Simulation summary

According to GGA-PBEsol, Cr5Ta4Ti [P4/mmm] has a cell volume of 141.9 Å³, a number of atoms in the cell of 10 and a volume per atom of 14.19 Å³.
At the PET-OMat-S (machine-learned potential) level, MgPd5AlGa [I4mm] shows a cell volume (16 atoms) of 242.8 Å³.
At the PET-OMat-S (machine-learned potential) level, GaLi8 [I4/mmm] (remark: doubtful: it relaxed to a cell whose proportions differ from the given one's by over 8%) shows a cell volume of 324.1 Å³ and a number of formula units Z of 2.
At the PBE+D3(BJ) level, WNbS4 [P-6m2] shows a cell volume (6 atoms) of 108.1 Å³.
According to r2SCAN+U, InMnF4 [P-1] has a cell volume of 152.5 Å³ and a number of formula units Z of 2.
According to r2SCAN+U, U2CaO6 [Immm] has a cell volume (18 atoms) of 231.8 Å³ and a volume per atom of 12.88 Å³.
At the r²SCAN level, AlCu4Ti [P3m1] shows a cell volume of 76.44 Å³, a number of formula units Z of 1 and a volume per atom of 12.74 Å³.
At the GGA-PBEsol level, MnCrAs2 [Pmc2_1] shows a cell volume of 110.4 Å³ and a number of atoms in the cell of 8.
At the r²SCAN level, TmAgSe2 [P212121] shows a cell volume (16 atoms) of 386.1 Å³.
According to GGA-PBEsol, SnGa5Ba5 [P-6m2] has a cell volume of 326.6 Å³ and a number of atoms in the cell of 11.
At the GGA-PBEsol level, NiCoSb6 [C2/m] shows a cell volume of 758.3 Å³ and a number of atoms in the cell of 32.
At the r²SCAN level, Zn3AuTh2 [Fmmm] shows a cell volume of 1042 Å³, a number of atoms in the cell of 48 and a volume per atom of 21.70 Å³.
According to vdW-DF-cx, bcc Cr has a cell volume of 22.58 Å³ and a number of atoms in the cell of 2.
At the SevenNet-0 (machine-learned potential) level, Co4GeP [P-6m2] shows a cell volume of 66.42 Å³ and a number of atoms in the cell of 6.
According to PET-OMat-S (machine-learned potential), TaGeC2 [P3m1] has a cell volume of 159.5 Å³, a number of formula units Z of 3 and a volume per atom of 13.29 Å³.
At the r²SCAN level, KPdNp2S4 [Cmcm] shows a cell volume (32 atoms) of 769.6 Å³.